Simulation summary

formula, symmetry, case, theory, remark, result
Y₃AlO₆, Cmc2₁, "magnesium on the yttrium site, site 8b at 0.19 0.39 0.04", r2SCAN with HSE06 band edges, -, emission width at 300 K (electron capture at charge 0) 0.76 eV
YScO₃ (yttrium scandate), Ibca, "fluorine on the oxygen site, site 16f at 0.11 0.15 0.87", r2SCAN with HSE06 band edges, -, emission width at 300 K (hole capture at charge 0) 0.68 eV
CdBeS₂, Pna2₁, lithium on the cadmium site, r2SCAN with HSE06 band edges, further charges may be stable, emission width at 300 K (electron capture at charge 0) 0.42 eV
HgP2, P43212, "O on P's site, site 8b at 0.02 0.02 0.63", r2SCAN with HSE06 band edges, -, emission width at 300 K (hole capture at charge 0) 0.35 eV
MgGa₄O₇, C2/c, "nitrogen on the oxygen site, site 8f at 0.2 0.44 0.06", r2SCAN with HSE06 band edges, further charges may be stable, emission width at 300 K (electron capture at charge 0) 0.67 eV
Ca₂Ge₇O₁₆, P4̄b2, "nitrogen on the oxygen site, site 8i at 0.07 0.86 0.34", HSE06, -, emission width at 300 K (hole capture at charge -1) 0.73 eV
rock-salt lead telluride, -, oxygen on the tellurium site, r2SCAN+rVV10 with HSE06 band edges, -, emission width at 300 K (hole capture at charge -2) 0.34 eV
AcBi₃S₆, P2₁/m, "europium on the bismuth site, site 2e at 0.81 0.25 0.52", r2SCAN+rVV10 with HSE06 band edges, -, emission width at 300 K (hole capture at charge -1) 0.25 eV
AlTaO4, Pbcn, Tm on Ta's site, r2SCAN with HSE06 band edges, further charges may be stable, emission width at 300 K (electron capture at charge -1) 0.71 eV
Mg₂Ge₃O₈, C2/m, "vacant oxygen site, site 8j at 0.11 0.23 0.87", r2SCAN with HSE06 band edges, further charges may be stable, emission width at 300 K (hole capture at charge 0) 0.76 eV
alpha-beryllium chloride, -, sulfur on the chlorine site, r2SCAN+rVV10 with HSE06 band edges, -, emission width at 300 K (electron capture at charge 0) 0.54 eV
HfTiO₄ (hafnium titanate), P1̄, vanadium on the hafnium site, HSE06, further charges may be stable, emission width at 300 K (hole capture at charge -1) 0.69 eV